Ti2CuH2 (I4/mmm) by r²SCAN → absolute value of the nuclear quadrupole coupling constant of copper 21.2 MHz, Cu NQR frequency ν_NQR (highest line) 10.6 MHz, EFG V_zz (H) -0.13 ×10²¹ V/m², η of the EFG at H 0.00, absolute value of the nuclear quadrupole coupling constant of hydrogen 0.0087 MHz, H NQR frequency ν_NQR (highest line) 0.0065 MHz
Na2MnZr2Te6 (C2/m) by r²SCAN+rVV10 → absolute value of the nuclear quadrupole coupling constant of manganese 6.16 MHz, Mn NQR frequency ν_NQR (highest line) 1.75 MHz, EFG V_zz (Zr) -1.91 ×10²¹ V/m², η of the EFG at Zr 0.23, absolute value of the nuclear quadrupole coupling constant of zirconium 8.15 MHz, Zr NQR frequency ν_NQR (highest line) 2.42 MHz
LaTc2C2 (Fddd) by r²SCAN → absolute value of the nuclear quadrupole coupling constant of technetium 32.4 MHz, Tc NQR frequency ν_NQR (highest line) 5.33 MHz, EFG V_zz (C) -1.73 ×10²¹ V/m², η of the EFG at C 0.66
rubidium hexafluorobromate (R-3) by r²SCAN → absolute value of the nuclear quadrupole coupling constant of bromine 6.35 MHz, Br NQR frequency ν_NQR (highest line) 3.17 MHz, EFG V_zz (F) 20.2 ×10²¹ V/m², η of the EFG at F 0.06
Ba2SmMoO6 (P-1) by r²SCAN+U → absolute value of the nuclear quadrupole coupling constant of molybdenum 3.77 MHz, Mo NQR frequency ν_NQR (highest line) 1.13 MHz
Mg3CuGa3Ge2 (P-62m) by r²SCAN → absolute value of the nuclear quadrupole coupling constant of copper 0.650 MHz, Cu NQR frequency ν_NQR (highest line) 0.325 MHz, EFG V_zz (Ga) -3.50 ×10²¹ V/m², η of the EFG at Ga 0.34, absolute value of the nuclear quadrupole coupling constant of gallium 14.5 MHz, Ga NQR frequency ν_NQR (highest line) 7.37 MHz
Ba2Au2SbAs (P-6m2) by r²SCAN+rVV10 → absolute value of the nuclear quadrupole coupling constant of antimony 289 MHz, Sb NQR frequency ν_NQR (highest line) 86.6 MHz, EFG V_zz (As) -21.0 ×10²¹ V/m², η of the EFG at As 0.00, absolute value of the nuclear quadrupole coupling constant of arsenic 158 MHz, As NQR frequency ν_NQR (highest line) 78.9 MHz
Gd3Mg2Au3In (Amm2) by r²SCAN → absolute value of the nuclear quadrupole coupling constant of indium 117 MHz, In NQR frequency ν_NQR (highest line) 19.0 MHz
CuSc2B4O10 (P21/c) by r²SCAN+U → absolute value of the nuclear quadrupole coupling constant of scandium 17.5 MHz, Sc NQR frequency ν_NQR (highest line) 3.60 MHz
NaAlP2S6 (Fdd2) by r²SCAN → absolute value of the nuclear quadrupole coupling constant of aluminum 1.05 MHz, Al NQR frequency ν_NQR (highest line) 0.296 MHz, EFG V_zz (P) -0.42 ×10²¹ V/m², η of the EFG at P 0.36
Zr2Rh4Pd2B (I4/mmm) by r²SCAN → absolute value of the nuclear quadrupole coupling constant of boron 0.547 MHz, B NQR frequency ν_NQR (highest line) 0.274 MHz
MnCu4Zn (C2/m) by r²SCAN → absolute value of the nuclear quadrupole coupling constant of zinc 2.65 MHz, Zn NQR frequency ν_NQR (highest line) 0.764 MHz
BaSrAu4 (P6/mmm) by r²SCAN → absolute value of the nuclear quadrupole coupling constant of strontium 7.10 MHz, Sr NQR frequency ν_NQR (highest line) 1.18 MHz
HfNbFeSi2 (C2/m) by r²SCAN → absolute value of the nuclear quadrupole coupling constant of niobium 46.7 MHz, Nb NQR frequency ν_NQR (highest line) 7.31 MHz, EFG V_zz (Fe) 4.71 ×10²¹ V/m², η of the EFG at Fe 0.17
LiSr3FeO6 (R-3c) by r²SCAN+U → absolute value of the nuclear quadrupole coupling constant of strontium 52.8 MHz, Sr NQR frequency ν_NQR (highest line) 8.44 MHz, EFG V_zz (Fe) -0.43 ×10²¹ V/m², η of the EFG at Fe 0.00, EFG V_zz (O) 10.4 ×10²¹ V/m², η of the EFG at O 0.06
Li2TiOS2 (P21/c) by r²SCAN → absolute value of the nuclear quadrupole coupling constant of oxygen 0.429 MHz, O NQR frequency ν_NQR (highest line) 0.115 MHz
CsPdHCl6 (P-1) by r²SCAN+rVV10 → absolute value of the nuclear quadrupole coupling constant of hydrogen 0.036 MHz, H NQR frequency ν_NQR (highest line) 0.030 MHz
Ti6In2CO (Fm-3m) by r²SCAN → absolute value of the nuclear quadrupole coupling constant of oxygen 1.23 MHz, O NQR frequency ν_NQR (highest line) 0.370 MHz
GdAuIn (P-62m) by r²SCAN → absolute value of the nuclear quadrupole coupling constant of indium 107 MHz, In NQR frequency ν_NQR (highest line) 17.8 MHz
Rb2LiTaSe4 (Fddd) by r²SCAN+rVV10 → absolute value of the nuclear quadrupole coupling constant of lithium 0.043 MHz, Li NQR frequency ν_NQR (highest line) 0.022 MHz, EFG V_zz (Ta) -6.99 ×10²¹ V/m², η of the EFG at Ta 0.25, absolute value of the nuclear quadrupole coupling constant of tantalum 536 MHz, Ta NQR frequency ν_NQR (highest line) 114 MHz
TlPaOS2 (P4/mmm) by r²SCAN → absolute value of the nuclear quadrupole coupling constant of oxygen 0.447 MHz, O NQR frequency ν_NQR (highest line) 0.134 MHz, EFG V_zz (S) 2.61 ×10²¹ V/m², η of the EFG at S 0.73, absolute value of the nuclear quadrupole coupling constant of sulfur 4.38 MHz, S NQR frequency ν_NQR (highest line) 2.38 MHz
HfVB2 (Amm2) by r²SCAN → absolute value of the nuclear quadrupole coupling constant of vanadium 1.61 MHz, V NQR frequency ν_NQR (highest line) 0.330 MHz
Hf2Co2Pd (P4/mbm) by r²SCAN → absolute value of the nuclear quadrupole coupling constant of cobalt 37.6 MHz, Co NQR frequency ν_NQR (highest line) 7.84 MHz, EFG V_zz (Pd) 10.1 ×10²¹ V/m², η of the EFG at Pd 0.00, absolute value of the nuclear quadrupole coupling constant of palladium 161 MHz, Pd NQR frequency ν_NQR (highest line) 48.4 MHz
Mg3InBi (Cmcm) by r²SCAN+rVV10 → absolute value of the nuclear quadrupole coupling constant of bismuth 283 MHz, Bi NQR frequency ν_NQR (highest line) 46.7 MHz
Ta2Ir2GaSb (I-42d) by r²SCAN → absolute value of the nuclear quadrupole coupling constant of gallium 3.46 MHz, Ga NQR frequency ν_NQR (highest line) 1.73 MHz, EFG V_zz (Sb) 1.37 ×10²¹ V/m², η of the EFG at Sb 0.00, absolute value of the nuclear quadrupole coupling constant of antimony 18.0 MHz, Sb NQR frequency ν_NQR (highest line) 5.41 MHz
SrCaSe2 (P63/mmc) by r²SCAN+rVV10 → absolute value of the nuclear quadrupole coupling constant of calcium 0.180 MHz, Ca NQR frequency ν_NQR (highest line) 0.038 MHz, EFG V_zz (Se) -1.35 ×10²¹ V/m², η of the EFG at Se 0.00
C5H4CuN3O (Pnma) by r²SCAN+rVV10 → absolute value of the nuclear quadrupole coupling constant of oxygen 5.78 MHz, O NQR frequency ν_NQR (highest line) 1.72 MHz
Ti3InGa2 (P4/mmm) by r²SCAN → absolute value of the nuclear quadrupole coupling constant of gallium 34.3 MHz, Ga NQR frequency ν_NQR (highest line) 17.2 MHz
Ca2Ni2Ga (Immm) by r²SCAN → absolute value of the nuclear quadrupole coupling constant of nickel 17.5 MHz, Ni NQR frequency ν_NQR (highest line) 8.81 MHz, EFG V_zz (Ga) 8.23 ×10²¹ V/m², η of the EFG at Ga 0.44, absolute value of the nuclear quadrupole coupling constant of gallium 34.0 MHz, Ga NQR frequency ν_NQR (highest line) 17.6 MHz
CaTi2O4 (Cmcm) by r²SCAN+U → absolute value of the nuclear quadrupole coupling constant of titanium 7.54 MHz, Ti NQR frequency ν_NQR (highest line) 1.61 MHz
K2Li2NpSe4 (C2/m) by r²SCAN+rVV10 → absolute value of the nuclear quadrupole coupling constant of lithium 0.029 MHz, Li NQR frequency ν_NQR (highest line) 0.015 MHz
Ti3VCo2 (P4/mmm) by r²SCAN → absolute value of the nuclear quadrupole coupling constant of cobalt 18.9 MHz, Co NQR frequency ν_NQR (highest line) 4.05 MHz